DFT results

1. Pt<sub>2</sub>AuZn in P4/mmm: r2SCAN net moment per formula unit 0.00 μB
2. K<sub>2</sub>Sr<sub>2</sub>Co<sub>2</sub>O<sub>7</sub> in P-31m: r2SCAN+U net moment per formula unit 0.00 μB
3. Hg<sub>3</sub>SiO<sub>2</sub>F<sub>6</sub> in P-3m1: HSE06+D3 net moment per formula unit 0.00 μB
4. SrCoS2O8 in C2/m: PBEsol (remark: another spin order may be lower) net moment per formula unit 3.0 μB
5. CoGaSb2 in P2_1: r2SCAN+rVV10 net moment per formula unit 0.00 μB
6. K3As7 in P-3: PBE net moment per formula unit 0.00 μB
7. Nd2CuZn4Ga3 in P-4m2: PBEsol (remark: another spin order may be lower) net moment per formula unit 7.02 μB
8. LiPbTiH<sub>6</sub> in F-43m: PBEsol net moment per formula unit 0.43 μB
9. Mn2Co3Pt in Cmmm: PBEsol (remark: doubtful; another spin order may be lower) net moment per formula unit 10.12 μB
10. Cu2PdI4 in I4/m: HSE06+D3 net moment per formula unit 0.00 μB
11. K<sub>2</sub>MoBr<sub>6</sub> in R-3: TM (remark: another spin order may be lower) net moment per formula unit 2.00 μB
12. V<sub>4</sub>GaAl in P4/mmm: r2SCAN net moment per formula unit 0.00 μB
13. YSc<sub>2</sub>Te<sub>2</sub>Br<sub>5</sub> in P-1: r2SCAN+D4 net moment per formula unit 0.00 μB
14. Pa2Rh2In in P4/mbm: r2SCAN net moment per formula unit 0.00 μB
15. Cr2Se2ClI in Pmm2: revTPSS net moment per formula unit 6.0 μB
16. RbAgUSe<sub>3</sub> in Cmcm: PBE net moment per formula unit 0.00 μB